Calculated properties

IrSb2 in P21/c; DFT-r2SCAN; four-phonon scattering fraction for heat-carrying modes at 300 K from the Boltzmann transport equation with r2SCAN 4 %
OsAsP in P2/m, temperature: 300; DFT-r2SCAN; four-phonon scattering fraction for heat-carrying modes at 300 K from the Boltzmann transport equation with r2SCAN 2 %; phonon mean free path at which the normalized cumulative κL reaches 0.5 (BTE with r2SCAN, T = 300 K) 108.7 nm
beta-cadmium uranate, temperature: 300; DFT-r2SCAN; four-phonon scattering fraction for heat-carrying modes at 300 K from the Boltzmann transport equation with r2SCAN 8 %; phonon mean free path at which the normalized cumulative κL reaches 0.5 (BTE with r2SCAN, T = 300 K) 27.6 nm
zircon-type thorium germanate, temperature: 300; DFT-r2SCAN; four-phonon scattering fraction for heat-carrying modes at 300 K from the Boltzmann transport equation with r2SCAN 4 %; phonon mean free path at which the normalized cumulative κL reaches 0.5 (BTE with r2SCAN, T = 300 K) 55.9 nm